formula & space group & case & functional & electronic relative permittivity ε$_{el}$ provided to AMSET \\
\hline
PtGeTe & P2$_1$3, #198 & - & perturbation theory (r2SCAN) & 26.2 \\
AgGaTeSe & Cc, #9 & - & perturbation theory (r2SCAN) & 8.9 \\
AgGaGeS4 & I-4 & - & perturbation theory (r2SCAN) & 5.7 \\
LiCu2TaTe4 & P-42m & temperature: 600, bands: hse06, carriers: holes, doping: 19 & perturbation theory (r2SCAN) & 7.0 \\